Computed values

compound  symmetry  theory  result
ScPSe2S2  P-1, No. 2  r2SCAN+rVV10  scandium phonon band centre 200 cm^-1; phosphorus phonon band centre 391 cm^-1; selenium phonon band centre 143 cm^-1; sulfur phonon band centre 248 cm^-1
ScSeS  C2/m  r2SCAN  scandium phonon band centre 200 cm^-1; selenium phonon band centre 138 cm^-1; sulfur phonon band centre 233 cm^-1
C12H12Ag2N8Zn  P-42_1c, No. 114  r2SCAN+rVV10  silver phonon band centre 118 cm^-1; zinc phonon band centre 200 cm^-1; carbon phonon band centre 856 cm^-1; nitrogen phonon band centre 733 cm^-1; hydrogen phonon band centre 1639 cm^-1
Ag2Al2Te3Se  C2, No. 5  r2SCAN+rVV10  silver phonon band centre 77 cm^-1; aluminum phonon band centre 288 cm^-1; tellurium phonon band centre 111 cm^-1; selenium phonon band centre 146 cm^-1
Cu3MnSe2S2  C2, No. 5  r2SCAN  copper phonon band centre 133 cm^-1; manganese phonon band centre 187 cm^-1; selenium phonon band centre 143 cm^-1; sulfur phonon band centre 248 cm^-1
ReAlGe  I4mm, No. 107  r2SCAN  ⟨ωph⟩ 227 cm^-1; θD (from mean phonon frequency) 436 K; largest phonon band gap 14 cm^-1; zero-point vibrational energy 42.2 meV atom⁻¹; constant-volume specific heat (Cv, 298 K) 0.234 J g⁻¹ K⁻¹
AgMg2F5  Cmcm, No. 63  r2SCAN  silver phonon band centre 87 cm^-1; magnesium phonon band centre 341 cm^-1; fluorine phonon band centre 290 cm^-1
SnAs2O4  P2_1/c, No. 14  r2SCAN  tin phonon band centre 116 cm^-1; arsenic phonon band centre 231 cm^-1; oxygen phonon band centre 414 cm^-1
Mg4GeSi  P4/mmm, No. 123  r2SCAN  magnesium phonon band centre 219 cm^-1; germanium phonon band centre 152 cm^-1; silicon phonon band centre 254 cm^-1
Ce2RhIn8  P4/mmm, No. 123  r2SCAN  cerium phonon band centre 118 cm^-1; rhodium phonon band centre 137 cm^-1; indium phonon band centre 99 cm^-1
Ba2ZrTiO6  Fm-3m, No. 225  r2SCAN  barium phonon band centre 110 cm^-1; zirconium phonon band centre 221 cm^-1; titanium phonon band centre 288 cm^-1; oxygen phonon band centre 370 cm^-1
Eu3GaO6  Cmc2_1, No. 36  r2SCAN  europium phonon band centre 139 cm^-1; gallium phonon band centre 246 cm^-1; oxygen phonon band centre 391 cm^-1
K2AgCaBr5  Cmc2_1, No. 36  r2SCAN+rVV10  potassium phonon band centre 104 cm^-1; silver phonon band centre 65 cm^-1; calcium phonon band centre 173 cm^-1; bromine phonon band centre 93 cm^-1
La3SbO3  C2/m, No. 12  r2SCAN  lanthanum phonon band centre 124 cm^-1; antimony phonon band centre 99 cm^-1; oxygen phonon band centre 319 cm^-1
AgSe2  Pnnm, No. 58  r2SCAN  silver phonon band centre 88 cm^-1; selenium phonon band centre 130 cm^-1
Sr2NBr  R-3m  r2SCAN  strontium phonon band centre 128 cm^-1; nitrogen phonon band centre 313 cm^-1; bromine phonon band centre 97 cm^-1
ScPtP  Pnma, No. 62  r2SCAN  scandium phonon band centre 224 cm^-1; platinum phonon band centre 85 cm^-1; phosphorus phonon band centre 298 cm^-1
ScIr3B4  P6_3/m, No. 176  r2SCAN  scandium phonon band centre 257 cm^-1; iridium phonon band centre 148 cm^-1; boron phonon band centre 521 cm^-1
ZrTiN2  P4/mmm, No. 123  r2SCAN  zirconium phonon band centre 216 cm^-1; titanium phonon band centre 195 cm^-1; nitrogen phonon band centre 486 cm^-1
BaSrVS4  P2_1/m, No. 11  r2SCAN+rVV10  ⟨ωph⟩ 184 cm^-1; θD (from mean phonon frequency) 354 K; largest phonon band gap 74 cm^-1; zero-point vibrational energy 34.3 meV atom⁻¹; constant-volume specific heat (Cv, 298 K) 0.396 J g⁻¹ K⁻¹
FeAl2  Fddd, No. 70  r2SCAN  iron phonon band centre 222 cm^-1; aluminum phonon band centre 305 cm^-1
Li2BaSiS4  I-42m  r2SCAN  lithium phonon band centre 281 cm^-1; barium phonon band centre 90 cm^-1; silicon phonon band centre 396 cm^-1; sulfur phonon band centre 232 cm^-1
C2H3N3S  P2_1/c, No. 14  r2SCAN+rVV10  carbon phonon band centre 833 cm^-1; hydrogen phonon band centre 1662 cm^-1; nitrogen phonon band centre 671 cm^-1; sulfur phonon band centre 299 cm^-1
ZrNi2P2  I4/mmm  r2SCAN  zirconium phonon band centre 132 cm^-1; nickel phonon band centre 185 cm^-1; phosphorus phonon band centre 323 cm^-1
stannite Cu2HgGeS4  I-42m  r2SCAN  copper phonon band centre 112 cm^-1; mercury phonon band centre 57 cm^-1; germanium phonon band centre 200 cm^-1; sulfur phonon band centre 264 cm^-1
HgCd2Te2Se  Cmc2_1, No. 36  r2SCAN+rVV10  mercury phonon band centre 58 cm^-1; cadmium phonon band centre 95 cm^-1; tellurium phonon band centre 108 cm^-1; selenium phonon band centre 145 cm^-1
Zr2Zn  I4/mmm, No. 139  r2SCAN  zirconium phonon band centre 141 cm^-1; zinc phonon band centre 128 cm^-1
LiNbO3-type magnesium metastannate  -  r2SCAN  magnesium phonon band centre 334 cm^-1; tin phonon band centre 213 cm^-1; oxygen phonon band centre 460 cm^-1
scottyite (BaCu2Si2O7)  -  r2SCAN  barium phonon band centre 89 cm^-1; copper phonon band centre 218 cm^-1; silicon phonon band centre 576 cm^-1; oxygen phonon band centre 491 cm^-1
half-Heusler MnPtSn  -  r2SCAN  manganese phonon band centre 161 cm^-1; platinum phonon band centre 108 cm^-1; tin phonon band centre 133 cm^-1
spinel CuFeCr4S8  -  r2SCAN  copper phonon band centre 134 cm^-1; iron phonon band centre 204 cm^-1; chromium phonon band centre 229 cm^-1; sulfur phonon band centre 272 cm^-1
fluorite-type cobalt disilicide  Fm-3m, No. 225  r2SCAN  cobalt phonon band centre 247 cm^-1; silicon phonon band centre 316 cm^-1